DFT results

CaCo₂Si₂ (I4/mmm) by BEEF-vdW → V/N 15.1 Å^3/atom
Rb₂Cu₂US₄ (C2/m) by r2SCAN shifted to the HSE06 gap → n_∞ 2.32, electronic part of the relative permittivity (ε_el) 5.36, index of refraction at 589 nm 2.52, Δn (long-wavelength limit) 0.302, optical anisotropy Δn (589 nm) 0.472, E_onset (direct absorption, α = 1/μm) 2.58 eV
Mg₃Ga₂Cl₈ (C2/m) by r2SCAN → r2SCAN band gap without spin-orbit coupling 4.32 eV
TlSr2TaO6 (P21/c) by r2SCAN → V/N 14.0 Å^3/atom